compound  method  shortest interatomic distance across the interface [Å]  dipole-induced potential shift at the interface [eV]
PtCoO₂ (011̄2)/NbBO₄ (100) interface  r2SCAN+rVV10  1.92  -0.28
Ir (111)/BaSnO₃ (110) interface, fit 3  r2SCAN+rVV10  1.95  0.646